Computed values

1. Sn6Se2TeS3 [C2]: r2SCAN+SOC (remark: doubtful: the cells may differ in a second way, such as a distortion that only some of them made, so their differences needn't come from the stated change) unit cell volume 659.5 Å³, number of atoms in the cell 24
2. GeTiO4 [P312]: rigid-ion Morse (force field) (remark: doubtful) cell volume V 264.2 Å³, number of formula units Z 2